hybrid DFT (HSE06) gives CdZn<sub>2</sub>SSe<sub>2</sub> (No. 119) a conventional cell volume of 285.7 Å³ and a number of formula units Z of 2.